Simulation summary

compound & space group & system & functional & remark & result \\
\hline
hexagonal intermetallic LiBaBi & P6$_3$/mmc & - & r2SCAN + SOC & - & SOC-induced valence-band spin splitting 0.00 meV; VB spin-splitting coefficient α 0.00 eV Å; conduction-band spin splitting Δ$_c$ 0.00 meV; coefficient α of the linear-in-k spin splitting in the conduction band 0.00 eV Å \\
tetragonal SrAu$_2$Si$_2$ (strontium gold silicide) & I4/mmm & - & DFT-r2SCAN & - & average second-order on-site IFC of Sr atoms 84 N/m; average second-order on-site IFC of Au atoms 62 N/m; average second-order on-site IFC of Si atoms 114 N/m \\
ilmenite AgSbO$_3$ & - & n-type conduction & HSE06 + SOC & - & maximum S²σ/τ at 300 K 2.2 ×10¹⁰ W/(m K² s); maximum S²σ/τ at 600 K 6.1 ×10¹⁰ W/(m K² s); maximum S²σ/τ at 900 K 11 ×10¹⁰ W/(m K² s) \\
orthorhombic LiAuS (lithium gold sulfide) & Fddd & - & DFT-HSE06 & - & calculated direct gap E$_g$^dir 2.23 eV \\
tetragonal Pb$_5$Te$_4$Se & I4/mmm & - & HSE06 with spin-orbit coupling where it matters, at 300 K & - & conduction-band DOS effective mass from HSE06 0.14 m_e \\
tetragonal MgNi$_2$RuC (magnesium nickel ruthenium carbide) & P4/mmm & - & DFT-r2SCAN & - & spectral width of the indefinite-permittivity range 0.00 eV; average interband ε₂ between 800 and 2500 nm 39 \\
SrGa2Ge2O8 & P21/c & N on O's site, site 4e at 0.26 0.63 0.0, in the growth that favours it most & r2SCAN with HSE06 band edges & further charges may be stable & defect formation energy at the valence band maximum (q = +3) -0.57 eV; defect formation energy at the valence band maximum (q = +1) 1.64 eV; defect formation energy at the valence band maximum (q = 0) 2.92 eV; defect formation energy at the valence band maximum (q = -1) 5.92 eV \\
tetragonal intermetallic Pt$_2$RhIn & P4/mmm & - & DFT-r2SCAN & - & volume-specific absorption cross-section σ$_{abs}$/V of a small sphere in H₂O (400–700 nm) 14 μm²/μm³; volume-specific absorption cross-section σ$_{abs}$/V of a small sphere in H₂O (700–1350 nm) 4.5 μm²/μm³ \\